First-principles data

We ran r2SCAN on InCu$_{4}$Y$_{5}$ (P4/mmm) and found that its distance to the convex hull is 35 meV per atom, its crystal binding energy relative to isolated atoms is 4.15 eV per atom, its density of states at the Fermi energy is 0.64 per eV per atom, its bare electronic specific heat coefficient γ is 15.0 mJ/(mol K²) and its ρ is 6.16 g/cm³. When In$_{5}$Co$_{2}$Sr (Immm) is calculated with r2SCAN, the distance to the convex hull is 134 meV per atom, the crystal binding energy relative to isolated atoms is 3.03 eV per atom, the density of states at the Fermi energy is 0.29 per eV per atom, the bare electronic specific heat coefficient γ is 5.36 mJ/(mol K²) and the ρ is 7.12 g/cm³. We ran r2SCAN+rVV10 on InLa$_{2}$Se (Cmcm) and found that its distance to the convex hull is 41 meV per atom, its crystal binding energy relative to isolated atoms is 4.88 eV per atom, its density of states at the Fermi energy is 0.61 per eV per atom, its bare electronic specific heat coefficient γ is 5.72 mJ/(mol K²) and its ρ is 6.42 g/cm³. We ran r2SCAN on BaLaNi10 (Pmmm) and found that its distance to the convex hull is 65 meV per atom, its crystal binding energy relative to isolated atoms is 4.43 eV per atom, its density of states at the Fermi energy is 0.71 per eV per atom, its bare electronic specific heat coefficient γ is 20.2 mJ/(mol K²) and its ρ is 8.29 g/cm³. We ran r2SCAN+U on Mn$_{3}$La$_{2}$SrO$_{9}$ (P$\bar{3}$c1) and found that its distance to the convex hull is 0.0 meV per atom, its density of states at the Fermi energy is 0.07 per eV per atom, its bare electronic specific heat coefficient γ is 2.6 mJ/(mol K²) and its ρ is 6.38 g/cm³. When Au$_{2}$AgTa (P4/mmm) is calculated with r2SCAN, the distance to the convex hull is 49 meV per atom, the crystal binding energy relative to isolated atoms is 4.48 eV per atom, the density of states at the Fermi energy is 0.54 per eV per atom, the bare electronic specific heat coefficient γ is 5.08 mJ/(mol K²), the ρ is 16.34 g/cm³ and the ΔH$_{f}$ (incl. SOC) is -0.082 eV per atom. When SnCo$_{2}$Ti$_{2}$ (R$\bar{3}$m) is calculated with r2SCAN, the distance to the convex hull is 91 meV per atom, the crystal binding energy relative to isolated atoms is 4.72 eV per atom, the density of states at the Fermi energy is 0.61 per eV per atom, the bare electronic specific heat coefficient γ is 7.20 mJ/(mol K²), the ρ is 7.60 g/cm³ and the ΔH$_{f}$ (incl. SOC) is -0.304 eV per atom. When Al$_{4}$Ta$_{2}$Y (I4/mmm) is calculated with r2SCAN, the distance to the convex hull is 6 meV per atom, the crystal binding energy relative to isolated atoms is 5.34 eV per atom, the density of states at the Fermi energy is 0.38 per eV per atom, the bare electronic specific heat coefficient γ is 6.30 mJ/(mol K²), the ρ is 7.23 g/cm³ and the ΔH$_{f}$ (incl. SOC) is -0.433 eV per atom. We ran r2SCAN on ZnCu$_{2}$Ni$_{2}$ (C2/m) and found that its distance to the convex hull is 44 meV per atom, its crystal binding energy relative to isolated atoms is 3.77 eV per atom, its density of states at the Fermi energy is 0.58 per eV per atom, its bare electronic specific heat coefficient γ is 6.90 mJ/(mol K²) and its ρ is 9.14 g/cm³. When Zr$_{2}$BaSe$_{4}$ (Cmcm) is calculated with r2SCAN+rVV10, the distance to the convex hull is 87 meV per atom, the crystal binding energy relative to isolated atoms is 5.34 eV per atom, the density of states at the Fermi energy is 0.39 per eV per atom, the bare electronic specific heat coefficient γ is 6.44 mJ/(mol K²) and the ρ is 5.92 g/cm³. When Fe$_{3}$SrBa$_{4}$O$_{12}$ (Im$\bar{3}$m) is calculated with r2SCAN+U, the distance to the convex hull is 93 meV per atom, the density of states at the Fermi energy is 0.38 per eV per atom, the bare electronic specific heat coefficient γ is 18.0 mJ/(mol K²) and the ρ is 6.04 g/cm³. We ran r2SCAN+rVV10 on CaSb (P$\bar{6}$2m) and found that its distance to the convex hull is 0.0 meV per atom, its crystal binding energy relative to isolated atoms is 3.60 eV per atom, its density of states at the Fermi energy is 0.19 per eV per atom, its bare electronic specific heat coefficient γ is 0.88 mJ/(mol K²), its ρ is 4.18 g/cm³ and its ΔH$_{f}$ (incl. SOC) is -1.091 eV per atom. We ran r2SCAN on Sn$_{2}$Mg$_{2}$Sr (P2$_{1}$/m) and found that its distance to the convex hull is 12 meV per atom, its crystal binding energy relative to isolated atoms is 2.84 eV per atom, its density of states at the Fermi energy is 0.13 per eV per atom, its bare electronic specific heat coefficient γ is 1.50 mJ/(mol K²), its ρ is 4.43 g/cm³ and its ΔH$_{f}$ (incl. SOC) is -0.495 eV per atom. When Co$_{6}$ScGe$_{4}$Si$_{2}$ (P6/mmm) is calculated with r2SCAN, the distance to the convex hull is 58 meV per atom, the crystal binding energy relative to isolated atoms is 4.70 eV per atom, the density of states at the Fermi energy is 0.36 per eV per atom, the bare electronic specific heat coefficient γ is 10.9 mJ/(mol K²) and the ρ is 7.66 g/cm³. We ran r2SCAN on OsRbSbO$_{6}$ (Imma) and found that its distance to the convex hull is 23 meV per atom, its crystal binding energy relative to isolated atoms is 4.63 eV per atom, its density of states at the Fermi energy is 0.09 per eV per atom, its bare electronic specific heat coefficient γ is 1.89 mJ/(mol K²), its ρ is 6.19 g/cm³ and its ΔH$_{f}$ (incl. SOC) is -1.464 eV per atom. When Au$_{2}$PtRh (P4mm) is calculated with r2SCAN, the distance to the convex hull is 64 meV per atom, the crystal binding energy relative to isolated atoms is 4.44 eV per atom, the density of states at the Fermi energy is 0.62 per eV per atom, the bare electronic specific heat coefficient γ is 5.80 mJ/(mol K²), the ρ is 17.86 g/cm³ and the ΔH$_{f}$ (incl. SOC) is 0.043 eV per atom. We ran r2SCAN on AlPrSi$_{2}$ (P$\bar{3}$m1) and found that its distance to the convex hull is 27 meV per atom, its density of states at the Fermi energy is 0.26 per eV per atom, its bare electronic specific heat coefficient γ is 2.44 mJ/(mol K²) and its ρ is 4.39 g/cm³. We ran r2SCAN on Sr$_{7}$Ba$_{6}$ (R$\bar{3}$m) and found that its distance to the convex hull is 20 meV per atom, its crystal binding energy relative to isolated atoms is 1.90 eV per atom, its density of states at the Fermi energy is 0.77 per eV per atom, its bare electronic specific heat coefficient γ is 23.5 mJ/(mol K²) and its ρ is 2.83 g/cm³. When Sc$_{6}$Si$_{2}$SbSe$_{3}$ (C2/m) is calculated with r2SCAN, the distance to the convex hull is 40 meV per atom, the crystal binding energy relative to isolated atoms is 5.01 eV per atom, the density of states at the Fermi energy is 0.22 per eV per atom, the bare electronic specific heat coefficient γ is 6.1 mJ/(mol K²), the ρ is 4.41 g/cm³ and the ΔH$_{f}$ (incl. SOC) is -1.377 eV per atom. When Zn$_{2}$Au$_{4}$Mn (I4/mmm) is calculated with r2SCAN, the distance to the convex hull is 77 meV per atom, the crystal binding energy relative to isolated atoms is 3.02 eV per atom, the density of states at the Fermi energy is 0.37 per eV per atom, the bare electronic specific heat coefficient γ is 6.02 mJ/(mol K²), the ρ is 13.3 g/cm³ and the ΔH$_{f}$ (incl. SOC) is -0.194 eV per atom. We ran r2SCAN on Co$_{5}$FeSc$_{6}$ (Immm) and found that its distance to the convex hull is 48 meV per atom, its crystal binding energy relative to isolated atoms is 4.60 eV per atom, its density of states at the Fermi energy is 0.32 per eV per atom, its bare electronic specific heat coefficient γ is 9.0 mJ/(mol K²) and its ρ is 5.48 g/cm³. When Sc6NbIn5 (Cmmm) is calculated with r2SCAN, the distance to the convex hull is 29 meV per atom, the crystal binding energy relative to isolated atoms is 4.01 eV per atom, the density of states at the Fermi energy is 0.73 per eV per atom, the bare electronic specific heat coefficient γ is 20.8 mJ/(mol K²) and the ρ is 5.90 g/cm³. When La2ScCu3Ge4 (P-4m2) is calculated with r2SCAN, the distance to the convex hull is 76 meV per atom, the crystal binding energy relative to isolated atoms is 4.56 eV per atom, the density of states at the Fermi energy is 0.14 per eV per atom, the bare electronic specific heat coefficient γ is 3.4 mJ/(mol K²) and the ρ is 6.85 g/cm³. When EuMn2As2 (P-3m1) is calculated with r2SCAN, the distance to the convex hull is 0.0 meV per atom, the crystal binding energy relative to isolated atoms is 3.82 eV per atom, the density of states at the Fermi energy is 0.16 per eV per atom, the bare electronic specific heat coefficient γ is 1.85 mJ/(mol K²) and the ρ is 6.16 g/cm³.